r²SCAN gives Y4CoSe3 (P2/c) a DOS effective mass md* of the conduction band of 1.3 m_e, an effective density of states at the conduction band edge at 300 K of 3.7e+19 cm⁻³, an energy distance to the next-lowest conduction band with the same spin orientation of 0.02 eV, a hole effective mass of 1.6 m_e, a m*_DOS,h of 2.9 m_e and an effective density of states at the valence band edge at 300 K of 1.2e+20 cm⁻³. r²SCAN+U gives CuGa2O4 (Pmma) (remark: the magnetic order is undecided) a magnetization M of 0.14 μB/atom. BEEF-vdW predicts that the point defect Pd_Si in Co2FeSi (Fm-3m) (sublattice concentration 1/8) has a density of states within about 0.4 eV of the Fermi energy of 0.765 states/eV per atom, a cell spin magnetic moment of 43.36 Bohr magnetons and a largest atomic spin magnetic moment of 2.854 Bohr magnetons. r²SCAN predicts that Ni6AlSi (P4/mmm) has an imaginary part of the interband dielectric function at 3 eV of 8.7 and an imaginary part of the interband dielectric function at 5 eV of 7.9.